DFT results

HSE06 predicts that B on Si's site next to interstitial O in zinc-blende SiGe (F-43m) (an ordered alloy) (remark: shallow levels aren't counted) has an only stable charge state of -1 e.